{"compound": "rhombohedral rubidium sodium mercury arsenide (Rb2Na2HgAs2)", "space_group": "R-3m", "method": "r2SCAN+rVV10", "unit-cell volume (hexagonal axes) [Å³]": 732.3, "number of formula units Z": 3}
{"compound": "monoclinic YInB2N4", "space_group": "Cm", "method": "r2SCAN", "unit cell volume [Å³]": 198.6, "number of atoms in the cell": 16}